First-principles data

- NaAlTe2 in I4/mcm, (100) surface: r2SCAN (remark: on (100), next to Na and Te) dissociative adsorption barrier of gas-phase H₂ (r2SCAN) 2.25 eV, adsorption energy ΔE_ads of H₂ dissociated into neighboring fragments, calculated with r2SCAN 1.77 eV, TS energy for H₂ bond scission calculated with the r2SCAN meta-GGA 2.25 eV
- triclinic C₇H₁₄N₂O₄ in P1̄, Cl substituting for O, 2i site, fractional coordinates 0.37, 0.53, 0.31, in equilibrium with the competing phases the host would decompose into: r2SCAN+rVV10 with HSE06 band edges formation energy in the +1 charge state with the Fermi level at the valence band maximum -1.55 eV, formation energy in the 0 charge state with the Fermi level at the valence band maximum 1.89 eV, formation energy in the -1 charge state with the Fermi level at the valence band maximum 5.85 eV
- Zn2Ge3O8 in C2/m, at 600 K: r2SCAN median free path of the heat carriers 27 nm, median group velocity v_g of the heat carriers 4.0 km s⁻¹, median lifetime of heat-carrying phonons 5.5 ps
- orthorhombic Zr₃Ir₅ in Cmmm: r2SCAN enthalpy of formation -0.85 eV/atom